Formula & Symmetry & System & Theory & Dominant Raman peak position (50–125 cm⁻¹ window) [cm⁻¹] & Scattering efficiency S of the strongest band at Raman shifts from 50 to 125 cm⁻¹ [10⁻⁹ per cm and steradian] & Total Raman scattering efficiency in the 50–125 cm⁻¹ range (excluding LO modes) [10⁻⁹ per cm and steradian] & Area of the most intense Raman band in the 50–125 cm⁻¹ range as a percentage of the full-spectrum area [%] & Highest Γ-point phonon frequency without LO–TO splitting [cm⁻¹] \\
\hline
tetragonal Sr2ScAsO6 & I4/m & window: 50 125 & PBEsol & 95 & 34.7 & 34.7 & 10 & 791 \\